Computed values

Crystal & measured & Method & Remark & Result \\
\hline
cubic CdSe (110) contacted by tetragonal MoO$_2$ (100) & - & r²SCAN+rVV10 with HSE06 band edges & this method failed a lab check: a barrier's change between two metals on one substrate & E$_c$ − E$_F$ at the interface 0.24 eV; E$_F$ − E$_v$ at the interface 1.15 eV \\
Si$_{0.9}$La$_{0.1}$O$_{1.42}$N$_{0.35}$/GaAs & - & r²SCAN with hybrid band edges & a learned potential made the glass; this method failed its lab check & conduction band discontinuity (Si$_{0.9}$La$_{0.1}$O$_{1.42}$N$_{0.35}$ relative to GaAs) 3.13 eV; valence band discontinuity (barrier for holes) 2.609 eV \\
GaP (110) contacted by PdCu$_3$ (110) & - & r²SCAN+rVV10 with HSE06 band edges & this method failed a lab check: a barrier's change between two metals on one substrate & E$_c$ − E$_F$ at the interface 1.46 eV; E$_F$ − E$_v$ at the interface 0.749 eV \\
P63/mmc Er(10-10) on I41/amd HfSiO4(101) & - & r²SCAN+rVV10 with HSE06 band edges & this method failed a lab check: a barrier's change between two metals on one substrate; 4f levels left out & E$_c$ − E$_F$ at the interface 2.33 eV; E$_F$ − E$_v$ at the interface 4.96 eV \\
SiC$_2$N$_4$ (111) contacted by Ir$_3$Si (101) & - & r²SCAN+rVV10 with HSE06 band edges & this method failed a lab check: a barrier's change between two metals on one substrate & E$_c$ − E$_F$ at the interface 2.90 eV; E$_F$ − E$_v$ at the interface 2.66 eV \\
SiO$_{0.8}$N$_{0.8}$/InAs & - & r²SCAN with hybrid band edges & a learned potential made the glass; this method failed its lab check & conduction band discontinuity (SiO0.8N0.8 relative to InAs) 4.072 eV; valence band discontinuity (barrier for holes) 2.12 eV \\
RbO (001) contacted by NdSb (100) & - & r²SCAN+rVV10 with HSE06 band edges & this method failed a lab check: a barrier's change between two metals on one substrate; 4f levels left out & E$_c$ − E$_F$ at the interface 2.66 eV; E$_F$ − E$_v$ at the interface 0.84 eV \\
TiPt3 on AlGaN2(0001) & - & r²SCAN with HSE06 band edges & this method failed its lab check & E$_c$ − E$_F$ at the interface 1.28 eV; E$_F$ − E$_v$ at the interface 2.90 eV \\
I41/amd YSi2(101) on P-3m1 Ce2N2Se(01-11) & - & r²SCAN+rVV10 with HSE06 band edges & this method failed a lab check: a barrier's change between two metals on one substrate & E$_c$ − E$_F$ at the interface 0.55 eV; E$_F$ − E$_v$ at the interface 1.33 eV \\
AuIn2 on GaAs(001) & - & r²SCAN with HSE06 band edges & this method failed its lab check & E$_c$ − E$_F$ at the interface 0.85 eV; E$_F$ − E$_v$ at the interface 0.37 eV \\
Fm-3m Al(100) on P42/nmc ZrO2(100), fit 4 & Al on ZrO2: Schottky barrier for electrons 1.6 eV (film, internal photoemission) & r²SCAN+rVV10 with HSE06 band edges & this method failed a lab check: a barrier's change between two metals on one substrate & E$_c$ − E$_F$ at the interface 0.920 eV; E$_F$ − E$_v$ at the interface 4.77 eV \\
Ru$_2$Si/Ga$_2$AsP (001) interface & - & r²SCAN with HSE06 band edges & this method failed a lab check: a barrier's change between two contacts on one III–V crystal; this method failed a lab check: a barrier's change between two nitrides or other such compounds on Si or Ge & E$_c$ − E$_F$ at the interface 1.16 eV; E$_F$ − E$_v$ at the interface 0.645 eV \\
SnS$_2$ (0001) contacted by BaAg$_5$ (0001) & - & r²SCAN+rVV10 with HSE06 band edges & this method failed a lab check: a barrier's change between two metals on one substrate & E$_c$ − E$_F$ at the interface 0.25 eV; E$_F$ − E$_v$ at the interface 2.04 eV \\
Mg$_3$BN$_3$ (10$\bar{1}$2) contacted by Cu (110) & - & r²SCAN+rVV10 with HSE06 band edges & this method failed a lab check: a barrier's change between two metals on one substrate & E$_c$ − E$_F$ at the interface 0.846 eV; E$_F$ − E$_v$ at the interface 1.73 eV \\
Ti$_2$Pd/6H-SiC (0001) interface & - & r²SCAN with HSE06 band edges & this method failed its lab check & E$_c$ − E$_F$ at the interface 0.76 eV; E$_F$ − E$_v$ at the interface 2.15 eV \\
Pm-3m NdCd(100) on I4/m Ba2CaWO6(110) & - & r²SCAN+rVV10 with HSE06 band edges & this method failed a lab check: a barrier's change between two metals on one substrate; 4f levels left out & E$_c$ − E$_F$ at the interface 0.243 eV; E$_F$ − E$_v$ at the interface 4.00 eV \\
C$_{49}$-TiSi$_2$/InAs (100) interface & - & r²SCAN with HSE06 band edges & this method failed a lab check: a barrier's change between two contacts on one III–V crystal; this method failed a lab check: a barrier's change between two nitrides or other such compounds on Si or Ge & E$_c$ − E$_F$ at the interface -0.326 eV; E$_F$ − E$_v$ at the interface 0.575 eV \\
PtIn$_2$/GaAs (110) interface & - & r²SCAN with HSE06 band edges & this method failed its lab check & E$_c$ − E$_F$ at the interface 0.82 eV; E$_F$ − E$_v$ at the interface 0.41 eV \\
Pm-3m YMg(100) on Cmc21 SrBi2Ta2O9(100) & - & r²SCAN+rVV10 with HSE06 band edges & this method failed a lab check: a barrier's change between two metals on one substrate & E$_c$ − E$_F$ at the interface 0.80 eV; E$_F$ − E$_v$ at the interface 2.94 eV \\
P3112 V6C5(0001) on P-3m1 SnSe2(0001) & - & r²SCAN+rVV10 with HSE06 band edges & this method failed a lab check: a barrier's change between two metals on one substrate & E$_c$ − E$_F$ at the interface 0.26 eV; E$_F$ − E$_v$ at the interface 1.01 eV \\
Fm-3m YP(100) on Fd-3m Si(100) & - & r²SCAN+rVV10 with HSE06 band edges & this method failed a lab check: a barrier's change between two metals on one substrate & E$_c$ − E$_F$ at the interface 0.443 eV; E$_F$ − E$_v$ at the interface 0.672 eV \\
rhombohedral MoS$_2$ (0001) contacted by WN (0001) & - & r²SCAN+rVV10 with HSE06 band edges & this method failed a lab check: a barrier's change between two metals on one substrate & E$_c$ − E$_F$ at the interface 0.995 eV; E$_F$ − E$_v$ at the interface 0.416 eV \\
Cu/CdTe (110) interface & Cu on CdTe: Schottky barrier for electrons 0.82 eV (300 K, n-type; average where reported values spread), Schottky barrier for holes 0.95 eV & r²SCAN with HSE06 band edges & this method failed a lab check: a barrier's change between two contacts on one III–V crystal; this method failed a lab check: a barrier's change between two nitrides or other such compounds on Si or Ge & E$_c$ − E$_F$ at the interface 0.14 eV; E$_F$ − E$_v$ at the interface 1.10 eV \\
Y$_2$GeO$_5$ (20$\bar{1}$) contacted by Ti$_2$N (110) & - & r²SCAN+rVV10 with HSE06 band edges & this method failed a lab check: a barrier's change between two metals on one substrate & E$_c$ − E$_F$ at the interface 1.04 eV; E$_F$ − E$_v$ at the interface 4.83 eV \\